First-principles data

Q: What does r2SCAN give for CoNi2Be3 (space group Cmmm)?
A: The DOS at the Fermi level is 0.22 per eV per atom.

Task: estimate the r2SCAN+rVV10 result for Y3InO (space group P1).
Answer: DOS at the Fermi level 0.44 per eV per atom

Task: estimate the r2SCAN+rVV10 result for SnY<sub>4</sub>Sb<sub>2</sub>Se (space group P2/m).
Answer: DOS at the Fermi level 0.15 per eV per atom

Task: estimate the r2SCAN result for Sr8Cu3In4N5 (space group Immm).
Answer: DOS at the Fermi level 0.15 per eV per atom

Task: estimate the r2SCAN result for BiSn<sub>3</sub>Zn<sub>4</sub>Sr<sub>2</sub> (space group P-4m2).
Answer: DOS at the Fermi level 0.22 per eV per atom

Task: estimate the r2SCAN result for Ir<sub>2</sub>AlSr<sub>6</sub>O<sub>12</sub> (space group C2/m).
Answer: DOS at the Fermi level 0.056 per eV per atom

Task: estimate the r2SCAN result for Ga<sub>2</sub>AuLi<sub>3</sub> (space group I4<sub>1</sub>/amd).
Answer: DOS at the Fermi level 0.25 per eV per atom

Q: What does r2SCAN give for Ni<sub>6</sub>Zr<sub>3</sub>P<sub>5</sub> (space group Pmmn)?
A: The DOS at the Fermi level is 0.44 per eV per atom.

Task: estimate the r2SCAN result for AuRhLa<sub>3</sub>O (space group P2<sub>1</sub>/m).
Answer: DOS at the Fermi level 0.55 per eV per atom

Q: What does r2SCAN give for Ga<sub>5</sub>Rh<sub>2</sub>La<sub>5</sub> (space group C2/m)?
A: The DOS at the Fermi level is 0.80 per eV per atom.

Q: What does r2SCAN give for AlCuAu<sub>2</sub> (space group Cm)?
A: The DOS at the Fermi level is 0.25 per eV per atom.

Q: What does r2SCAN give for Au<sub>4</sub>GeBi<sub>2</sub> (space group P2<sub>1</sub>/m)?
A: The DOS at the Fermi level is 0.36 per eV per atom.

Q: What does r2SCAN give for ordered Ta<sub>0.5</sub>Nb<sub>0.5</sub>Sn<sub>2</sub> (space group I4/mcm)?
A: The DOS at the Fermi level is 0.43 per eV per atom.

Q: What does r2SCAN give for Al<sub>3</sub>V<sub>2</sub> (space group P4/m)?
A: The DOS at the Fermi level is 0.65 per eV per atom.

Task: estimate the r2SCAN result for GaRh<sub>5</sub>Mg<sub>2</sub>P<sub>2</sub> (space group P4/mbm).
Answer: DOS at the Fermi level 0.30 per eV per atom

Q: What does r2SCAN give for Ir<sub>6</sub>Ta<sub>7</sub> (space group R-3m)?
A: The DOS at the Fermi level is 0.84 per eV per atom.

Q: What does r2SCAN give for In<sub>5</sub>AuBa<sub>2</sub> (space group Cmcm)?
A: The DOS at the Fermi level is 0.37 per eV per atom.

Task: estimate the r2SCAN result for PdNi<sub>2</sub>Ca (space group R-3m).
Answer: DOS at the Fermi level 0.62 per eV per atom

Q: What does r2SCAN give for AuAg<sub>5</sub>Mg<sub>4</sub> (space group C2/m)?
A: The DOS at the Fermi level is 0.27 per eV per atom.

Task: estimate the r2SCAN result for Ag2Au3Zn2 (space group Immm).
Answer: DOS at the Fermi level 0.27 per eV per atom

Task: estimate the r2SCAN result for RhCoNb (space group Cmcm).
Answer: DOS at the Fermi level 0.78 per eV per atom

Q: What does r2SCAN+rVV10 give for La<sub>5</sub>CaSe<sub>6</sub> (space group C2/m)?
A: The DOS at the Fermi level is 0.49 per eV per atom.

Q: What does r2SCAN give for InSc<sub>4</sub>SiN<sub>2</sub> (space group P-6m2)?
A: The DOS at the Fermi level is 0.42 per eV per atom.

Q: What does r2SCAN give for Zr4IrC2 (space group Cmcm)?
A: The DOS at the Fermi level is 0.34 per eV per atom.